First-principles data

## monoclinic BiVO₄ (010) with a Ca₂Ta₂O₇ (100) overlayer
r²SCAN+rVV10 results
work of separation: 1.36 J/m²
shortest distance across: 2.04 Å
interface dipole: -0.230 eV

## Cd₆FeO₈ (#139), (112)-oriented surface
r2SCAN results
adsorption energy of H on an anion: -2.00 eV

## BAs (111)B grown on BeS (111)A, lattice match 4
r²SCAN+rVV10 with dielectric-dependent hybrid r²SCAN band edges results
remark: not checked against measurements
valence offset (film less substrate): 2.33 eV

## TiNiAuZn (#216)
r2SCAN results
plasma frequency: 4.80 eV
rms Fermi velocity: 4.10 ×10⁵ m/s
resistivity times mean free path: 9.27 ×10⁻¹⁶ Ω m²

## Ba₃SrRu₂O₉ (#164)
r2SCAN results
net magnetic moment: 0.00 μB/atom

## Pt₂AgCd (#139), (112)-oriented surface
r2SCAN results
surface energy: 1.22 J/m2

## La₃CuO₆ (#10)
r2SCAN results
gap slope with pressure: 13.0 meV/GPa
theoretical gap slope with log volume: -1.64 eV
theoretical least direct gap slope with log volume: -1.75 eV
hydrostatic bulk modulus: 126 GPa

## MgO (100) with a TmTl (100) overlayer
r²SCAN+rVV10 results
shortest distance across: 2.32 Å
interface dipole: 2.42 eV

## Hf4CuP (P4/mcc), neutral P vacancy, P-rich
r2SCAN results
formation energy: 3.60 eV

## LuTiSi (#129)
r2SCAN results
mean interband ε2 from 800 to 2500 nm: 22

## As₂TeSe₆ (#12)
r²SCAN+rVV10 results
interband ε2 (0.5 eV): 3.4
interband ε2 (0.75 eV): 2.8
interband ε2 (1 eV): 6.7
interband ε2 (1.25 eV): 6.5
interband ε2 (1.5 eV): 3.7
interband ε2 (2 eV): 7.6

## CuInO₂ (011̄2) with a NiB (111) overlayer
r²SCAN+rVV10 results
shortest distance across: 1.36 Å
interface dipole: 0.66 eV

## CaLa₂ZnN (#123)
r²SCAN+rVV10 results
wavelength (dip in reflectance): 620 nm
reflectance (dip in reflectance): 45 %

## vergasovaite (Cu₃MoO₅(SO₄))
r²SCAN+U results
mean Bader basin volume (Cu): 10.0 Å³
mean Bader basin volume (Mo): 10.8 Å³
mean Bader basin volume (S): 3.4 Å³
mean Bader basin volume (O): 14.1 Å³

## Sc2NiIrIn4 (Amm2)
r2SCAN results
nearest neighbours (Ni–In): 2.64 Å
nearest neighbours (Ir–In): 2.72 Å
nearest neighbours (Sc–Ni): 2.81 Å
nearest neighbours (Sc–Ir): 2.90 Å

## Mg2CdZn2Se5 (C2)
HSE06 results
theoretical band gap: 2.66 eV

## Rb₃La₃UTe₈ (#166)
r²SCAN+rVV10 results
energy above hull: 39 meV/atom
cohesive energy: 4.31 eV/atom
density: 5.04 g/cm³
formation energy with spin-orbit coupling: -1.562 eV/atom

## Cd2Hg2SeSTe2 (Pm)
PBEsol results
formation energy: -0.30 eV/atom

## Ag₂CdSiSe₃S (#8)
r²SCAN+rVV10 results
rms displacement along one axis at 0 K (Ag): 0.061 Å
rms displacement along one axis at 0 K (Cd): 0.050 Å
rms displacement along one axis at 0 K (Si): 0.050 Å
rms displacement along one axis at 0 K (Se): 0.048 Å
rms displacement along one axis at 0 K (S): 0.055 Å

## IrIn₄S (#74)
r2SCAN results
resistivity times mean free path along worst axis: 28.8 ×10⁻¹⁶ Ω m²

## Sc2Mg2AuHgZn2 (P-4m2)
r2SCAN results
electrons per atom (filled shells, Zn 3d): 10
band centre from the Fermi level (filled shells, Zn 3d): -7.48 eV

## NiZr2S4 (Cm), at 300 K
r2SCAN results
median free path (heat carriers): 100 nm
median speed (heat carriers): 3.0 km/s
median lifetime (heat carriers): 31 ps

## Li₂IrGa (#216)
r²SCAN + spin-orbit coupling results
remark: The undoped crystal's own electrons and holes change the coefficient by 10 μV/K or more up to 10²¹ per cm³ at 300 K, up to 10²¹ at 600 K and up to 10²¹ at 900 K, and the second set's often at heavier doping and lower temperature too. Those values, of which some even have their sign reversed, hang on the overlap, and on giving electrons and holes the same relaxation time. HSE06 gives these bands no gap
undoped conductivity over relaxation time (300 K): 810 ×10¹⁸ per Ω m s
undoped conductivity over relaxation time (600 K): 810 ×10¹⁸ per Ω m s
undoped conductivity over relaxation time (900 K): 800 ×10¹⁸ per Ω m s

## EuZn (#221)
PBEsol results
resistivity at 300 K (a): 20 μΩ cm
resistivity at 300 K (b): 25 μΩ cm
resistivity at 300 K (c): 25 μΩ cm